Bi2Se3 on SiH / r²SCAN+rVV10 with HSE06 band edges (remark: this method failed a lab check: barrier for holes) / valence band lineup (bottom layer measured from the top layer) 0.768 eV
WTeS/In2Se3-oct vdW heterojunction / r²SCAN+rVV10 with HSE06 band edges (remark: this method failed a lab check: barrier for holes) / valence band lineup (bottom layer measured from the top layer) -0.650 eV
CdI2/PtTeSe vdW heterojunction / r²SCAN+rVV10 with HSE06 band edges (remark: this method failed a lab check: barrier for holes) / valence band lineup (bottom layer measured from the top layer) 1.06 eV
MoO3/SnS2 vdW heterojunction / r²SCAN+rVV10 with HSE06 band edges (remark: this method failed a lab check: barrier for holes) / valence band lineup (bottom layer measured from the top layer) 2.27 eV
CaFI/HfSeS vdW heterojunction / r²SCAN+rVV10 with HSE06 band edges (remark: this method failed a lab check: barrier for holes) / valence band lineup (bottom layer measured from the top layer) 0.873 eV
HfSeS on MoSSe / r²SCAN+rVV10 with HSE06 band edges (remark: this method failed a lab check: barrier for holes) / valence band lineup (bottom layer measured from the top layer) 0.537 eV
GaSe on WTe2 / r²SCAN+rVV10 with HSE06 band edges (remark: this method failed a lab check: barrier for holes) / valence band lineup (bottom layer measured from the top layer) 1.612 eV
Mo0.25W0.75S2/In2Se3-oct vdW heterojunction / r²SCAN+rVV10 with HSE06 band edges (remark: this method failed a lab check: barrier for holes) / valence band lineup (bottom layer measured from the top layer) -0.807 eV